Computed values

Compound	Symmetry	Functional	Result
B2 RuTa	-	WC	volume of the conventional unit cell (2 atoms) 31.23 Å³
Bi₂Nb₂N	P3̄m1	r2SCAN	volume of the conventional unit cell (Z = 1) 106.1 Å³
NiFe	P4/mmm	PET-OMat-S (machine-learned potential)	volume of the conventional unit cell (6 atoms) 67.42 Å³
InGa2P3	Imm2	r²SCAN+rVV10	volume of the conventional unit cell 261.0 Å³; number of atoms in the cell 12; volume per atom 21.75 Å³
SnS2	Fd-3m	PET-OMat-S+D3(BJ) (machine-learned potential)	volume of the conventional unit cell 1104 Å³; number of formula units Z 16; volume per atom 22.99 Å³
Al₂Ba₃Si₂	Immm	PBEsol	volume of the conventional unit cell 422.9 Å³; number of formula units Z 2
AuCaP	P6₃/mmc	rev-vdW-DF2	volume of the conventional unit cell (6 atoms) 123.9 Å³; volume per atom 20.66 Å³
AuNb₂Ta₃	P4/mmm	r2SCAN	volume of the conventional unit cell 107.3 Å³; number of atoms in the cell 6
CuSi₁₅B₈P₈	C2	r2SCAN	volume of the conventional unit cell (Z = 2) 972.2 Å³; volume per atom 15.19 Å³
silicon ditelluride (SiTe₂)	I4̄2d	r2SCAN	volume of the conventional unit cell 415.1 Å³; number of atoms in the cell 12
CuCo₂Ca₂O₅	Amm2	PET-OMat-S (machine-learned potential)	volume of the conventional unit cell 247.3 Å³; number of formula units Z 2
CuLaO₃	P2₁/c	HSE06	volume of the conventional unit cell (Z = 4) 301.3 Å³; volume per atom 15.06 Å³
B2 GaNi	-	PBE	volume of the conventional unit cell (Z = 1) 24.88 Å³
rutile TiO2	P42/mnm	SevenNet-0+D3(BJ) (machine-learned potential)	volume of the conventional unit cell (6 atoms) 63.03 Å³; volume per atom 10.51 Å³
In₈Te₂Se₃S₃	P3m1	revPBE+D3(BJ)	volume of the conventional unit cell 464.2 Å³; number of formula units Z 1; volume per atom 29.01 Å³
vacancy-ordered double perovskite cesium hexaiodozirconate	-	r²SCAN+rVV10	volume of the conventional unit cell 1569 Å³; number of atoms in the cell 36
Ga₃Ir₃TiHf₂Ca₃	Imm2	PET-OMat-S+D3(BJ) (machine-learned potential)	volume of the conventional unit cell (Z = 2) 408.1 Å³
Sr₄SeS₂Te	Pmmm	PBEsol	volume of the conventional unit cell (8 atoms) 239.0 Å³
rock-salt TaC	Fm-3m	PBEsol	volume of the conventional unit cell (8 atoms) 87.81 Å³
InBAl₂N₄	P3m1	PET-MAD-S 1.6 (machine-learned potential)	volume of the conventional unit cell 84.30 Å³; number of atoms in the cell 8
Al₃Rh₂Nb	P4/mmm	HSE06	volume of the conventional unit cell (6 atoms) 85.28 Å³
NbTa₃O₁₀	Pm	PET-MAD-S 1.6+D3(BJ) (machine-learned potential)	volume of the conventional unit cell 192.8 Å³; number of formula units Z 1
Cd₂SiS₄	I4̄	HSE06	volume of the conventional unit cell 329.7 Å³; number of formula units Z 2
Ag4ZrO5	C2/m	r2SCAN	volume of the conventional unit cell 618.4 Å³; number of formula units Z 4; volume per atom 15.46 Å³